Q: What does SevenNet-0 (machine-learned potential) give for ScB$_{4}$N$_{5}$ (R3m, No. 160)?
A: The unit-cell volume (hexagonal axes, Z = 3) is 213.6 Å³.

Task: estimate the PBEsol result for PtTaGe (P2$_{1}$/m, No. 11).
Answer: volume of the unit cell 95.57 Å³, number of atoms in the cell 6 and volume per atom 15.93 Å³

Q: What does r2SCAN give for Cu$_{4}$CaP$_{2}$ (P4$_{2}$/mnm, No. 136)?
A: The cell volume V (Z = 2) is 198.4 Å³ and the volume per atom is 14.17 Å³.

Q: What does PBEsol give for Lu6SSeTe (Cm)?
A: The unit cell volume is 426.2 Å³ and the number of atoms in the cell is 18.

Q: What does r2SCAN+rVV10 give for demicheleite-(Cl) (BiSCl)?
A: The unit cell volume is 308.6 Å³, the number of formula units Z is 4 and the volume per atom is 25.72 Å³.

Q: What does r2SCAN+rVV10 give for SO2F2 (P41212)?
A: The cell volume V is 283.0 Å³ and the number of atoms in the cell is 20.

Q: What does r2SCAN give for Bi$_{3}$BaO$_{4}$SeI (C2/m, No. 12)?
A: The cell volume V is 930.4 Å³, the number of formula units Z is 4 and the volume per atom is 23.26 Å³.

Task: estimate the r2SCAN result for Mo$_{3}$Ti$_{3}$Ge$_{2}$Si (P-62m, No. 189).
Answer: cell volume V (9 atoms) 138.6 Å³ and volume per atom 15.40 Å³